First-principles data

We ran r2SCAN+rVV10 on Cu₃FrS₂ (P3̄m1) and found that its gap slope with pressure is -88.5 meV/GPa, its theoretical gap slope with log volume is 1.81 eV, its theoretical least direct gap slope with log volume is 0.37 eV and its hydrostatic bulk modulus is 20.4 GPa.